DFT results

Zn₄AgRh₃ [Im3̄m]
functional: DFT (r2SCAN)
bulk modulus: 177 GPa

cesium lead trifluoride (CsPbF₃) [R3c]
functional: r2SCAN+rVV10
bulk modulus: 36 GPa

CuAu-ordered AlGaN2 [P-4m2]
functional: rev-vdW-DF2
bulk modulus: 182 GPa

cubic perovskite caesium cadmium fluoride [Pm3̄m]
functional: DFT (r2SCAN)
bulk modulus: 65 GPa
lab value: bulk modulus 63.31 GPa (cubic perovskite, 298 K, adiabatic, from single-crystal elastic constants, ultrasonic pulse)

ZnBeS₂ [P4̄m2]
functional: DFT-PBEsol
bulk modulus: 88 GPa

NbCsB₂O₆ [Pmn2₁]
functional: r2SCAN+rVV10
bulk modulus: 56 GPa

AlHf₃C₂ [P6₃/mmc], lattice parameters set to Ti₃AlC₂ values
functional: MACE-MPA-0 (machine-learned potential)
bulk modulus: 333 GPa

InBP₂ [P3m1]
functional: DFT-PBEsol
bulk modulus: 88 GPa

MoVN₂ [R3̄m]
functional: DFT-PBE
remark: doubtful
bulk modulus: 322 GPa

Be₅Pd [F4̄3m]
functional: DFT (r2SCAN)
bulk modulus: 152 GPa

ThCe [P4/nmm], without spin polarization
functional: DFT (r2SCAN)
bulk modulus: 45 GPa

AlMgScC₂ [P3m1]
functional: DFT (r2SCAN)
bulk modulus: 103 GPa